Simulation summary

When CrAsO4 [Cmmm] is calculated with r2SCAN+U, the mass per unit volume is 5.55 g/cm3. When SrHgSbH [P$\bar{3}$m1, trigonal] is calculated with PBEsol, the mass per unit volume is 7.40 g/cm3 and the density of states at the Fermi level is 0.00 per eV per atom. When Zn$_{3}$BeS$_{4}$ [Pm, monoclinic] is calculated with r2SCAN, the mass per unit volume is 3.80 g/cm3, the formation energy with respect to competing phases is 28 meV atom⁻¹ and the cohesive energy of the solid is 3.52 eV per atom. When AcTeBr [Pmmn, orthorhombic] is calculated with r2SCAN, the mass per unit volume is 5.48 g/cm3, the formation energy with respect to competing phases is 106 meV atom⁻¹ and the cohesive energy of the solid is 4.42 eV per atom. When Li2CaMgC4N2 [Cm] is calculated with r2SCAN, the mass per unit volume is 2.20 g/cm3 and the cohesive energy of the solid is 5.11 eV per atom. We ran r2SCAN+D4 on P$_{2}$S$_{8}$ [C2/c, monoclinic] and found that its mass per unit volume is 2.18 g/cm3 and its formation energy with respect to competing phases is 88 meV atom⁻¹. We ran r2SCAN on Zr$_{2}$Be$_{2}$SiB [Pmmn, orthorhombic] and found that its mass per unit volume is 5.04 g/cm3, its formation energy with respect to competing phases is 35 meV atom⁻¹, its cohesive energy of the solid is 5.67 eV per atom and its density of states at the Fermi level is 0.27 per eV per atom. We ran r2SCAN on Ho2CrO6 [C2/c] and found that its mass per unit volume is 7.36 g/cm3 and its formation energy with respect to competing phases is -7 meV atom⁻¹. We ran PBE on Sr2Bi3F13 [Cm] and found that its mass per unit volume is 5.99 g/cm3, its formation energy with respect to competing phases is 37 meV atom⁻¹ and its cohesive energy of the solid is 4.32 eV per atom. When SbAsO4 [C2/c] is calculated with r2SCAN+D4, the mass per unit volume is 6.62 g/cm3 and the formation energy with respect to competing phases is 105 meV atom⁻¹. When Li$_{2}$MgIrGe [R3m, rhombohedral] is calculated with r2SCAN, the mass per unit volume is 6.83 g/cm3, the cohesive energy of the solid is 3.60 eV per atom and the density of states at the Fermi level is 0.169 per eV per atom. We ran r2SCAN+rVV10 on KBa2NPo [P4/mmm] and found that its mass per unit volume is 5.50 g/cm3, its formation energy with respect to competing phases is 129 meV atom⁻¹, its cohesive energy of the solid is 3.46 eV per atom and its density of states at the Fermi level is 0.29 per eV per atom. We ran r2SCAN on Ba$_{3}$Mg$_{4}$Ga$_{4}$ [I4/mmm, tetragonal] and found that its mass per unit volume is 4.19 g/cm3, its cohesive energy of the solid is 2.59 eV per atom and its density of states at the Fermi level is 0.55 per eV per atom. When Fe$_{2}$ZrF$_{10}$ [P$\bar{6}$m2, hexagonal] is calculated with r2SCAN, the mass per unit volume is 3.49 g/cm3, the formation energy with respect to competing phases is 51 meV atom⁻¹ and the cohesive energy of the solid is 4.95 eV per atom. We ran r2SCAN on Sr$_{2}$CuOsO$_{6}$ [I4/m, tetragonal] and found that its mass per unit volume is 7.10 g/cm3, its cohesive energy of the solid is 5.23 eV per atom and its density of states at the Fermi level is 0.46 per eV per atom. We ran r2SCAN on LuIrB$_{4}$ [Cmmm, orthorhombic] and found that its mass per unit volume is 11.43 g/cm3, its formation energy with respect to competing phases is -53 meV atom⁻¹, its cohesive energy of the solid is 6.69 eV per atom and its density of states at the Fermi level is 0.16 per eV per atom. We ran r2SCAN on CaBi$_{2}$O$_{4}$ [I4/mmm, tetragonal] and found that its mass per unit volume is 7.19 g/cm3 and its cohesive energy of the solid is 4.39 eV per atom. We ran r2SCAN on WOsBe [Ima2] and found that its mass per unit volume is 17.26 g/cm3, its formation energy with respect to competing phases is -57 meV atom⁻¹, its cohesive energy of the solid is 6.87 eV per atom and its density of states at the Fermi level is 0.58 per eV per atom. We ran r2SCAN on LaAcRu$_{4}$ [F$\bar{4}$3m, cubic] and found that its mass per unit volume is 10.83 g/cm3, its formation energy with respect to competing phases is 119 meV atom⁻¹, its cohesive energy of the solid is 5.45 eV per atom and its density of states at the Fermi level is 1.35 per eV per atom. When GaZrTe [P$\bar{3}$m1, trigonal] is calculated with r2SCAN+rVV10, the mass per unit volume is 6.60 g/cm3, the cohesive energy of the solid is 4.64 eV per atom and the density of states at the Fermi level is 0.28 per eV per atom. We ran r2SCAN on CuAu-ordered InGaSb$_{2}$ and found that its mass per unit volume is 5.56 g/cm3, its formation energy with respect to competing phases is 18 meV atom⁻¹, its cohesive energy of the solid is 2.81 eV per atom and its density of states at the Fermi level is 0.00 per eV per atom. When CaMg$_{4}$Pd [Cmcm, orthorhombic] is calculated with r2SCAN, the mass per unit volume is 2.86 g/cm3, the cohesive energy of the solid is 2.48 eV per atom and the density of states at the Fermi level is 0.496 per eV per atom. When Tc$_{3}$Pt$_{4}$B$_{5}$ [P$\bar{6}$m2, hexagonal] is calculated with r2SCAN, the mass per unit volume is 13.67 g/cm3, the formation energy with respect to competing phases is 43 meV atom⁻¹, the cohesive energy of the solid is 6.36 eV per atom and the density of states at the Fermi level is 0.49 per eV per atom. We ran r2SCAN on LiCaCuZn$_{3}$ [P$\bar{6}$m2, hexagonal] and found that its mass per unit volume is 5.07 g/cm3, its formation energy with respect to competing phases is 12 meV atom⁻¹, its cohesive energy of the solid is 2.22 eV per atom and its density of states at the Fermi level is 0.53 per eV per atom. When Li2BaSnS4 [I-42m] is calculated with r2SCAN+rVV10, the mass per unit volume is 3.51 g/cm3, the formation energy with respect to competing phases is -35 meV atom⁻¹ and the cohesive energy of the solid is 4.12 eV per atom. Measurements on it find a density of 3.52 g/cm³ (tetragonal, calculated from X-ray cell). We ran r2SCAN on Li$_{8}$PbO$_{6}$ [R$\bar{3}$, rhombohedral] and found that its mass per unit volume is 4.33 g/cm3, its formation energy with respect to competing phases is -7 meV atom⁻¹ and its cohesive energy of the solid is 4.01 eV per atom. We ran r2SCAN on RbCuMoS4 [I-4] and found that its mass per unit volume is 3.43 g/cm3, its formation energy with respect to competing phases is -2 meV atom⁻¹ and its cohesive energy of the solid is 4.01 eV per atom. We ran r2SCAN on La2LuFeO6 [Cmc21] and found that its mass per unit volume is 6.82 g/cm3, its formation energy with respect to competing phases is 53 meV atom⁻¹ and its cohesive energy of the solid is 6.62 eV per atom. We ran r2SCAN+rVV10 on BeSc$_{2}$CS$_{2}$ [R3m, rhombohedral] and found that its mass per unit volume is 3.19 g/cm3 and its cohesive energy of the solid is 5.71 eV per atom. We ran r2SCAN on RaBaO$_{2}$ [R$\bar{3}$m, rhombohedral] and found that its mass per unit volume is 7.33 g/cm3, its formation energy with respect to competing phases is 5 meV atom⁻¹ and its cohesive energy of the solid is 4.93 eV per atom. When ErFe2B2 [I4/mmm] (no spin) is calculated with r2SCAN, the mass per unit volume is 8.47 g/cm3 and the density of states at the Fermi level is 1.192 per eV per atom. We ran r2SCAN+rVV10 on PtRhTe$_{2}$ [R3m, rhombohedral] and found that its mass per unit volume is 10.21 g/cm3, its cohesive energy of the solid is 4.51 eV per atom and its density of states at the Fermi level is 0.54 per eV per atom.